Computed values

| crystal | space group | theory | energy relative to competing phases [meV/atom] |
|---|---|---|---|
| NaNb(AsO4)2 | C2/m | r²SCAN+rVV10 | 52 |